Calculated properties

Within r2SCAN+SOC, TiMo2RuN4 (P-3m1) is found to have a density of states N(E) averaged over approximately EF ± 0.2 eV of 0.646 states/eV per atom.
Within DFT-r2SCAN, SrIn6Sn4 (P-6m2) is found to have a ρλ product along the least favorable axis of 21.5 ×10⁻¹⁶ Ω m².
CaPtIn₅ (P4/mmm) was studied in DFT-r2SCAN, where its calcium 3d density of states at the Fermi energy per eV per calcium atom equals 0.29, its platinum 5d density of states at the Fermi energy per eV per platinum atom equals 0.19, its indium 5s density of states at the Fermi energy per eV per indium atom equals 0.080 and its indium 5p density of states at the Fermi energy per eV per indium atom equals 0.27.
Within r2SCAN+rVV10, P63/mmc La(0001) on I4/mmm Sr4P2O(001) (remark: this method failed a lab check: work of separation) is found to have a work of separation per unit area of 0.97 J/m2.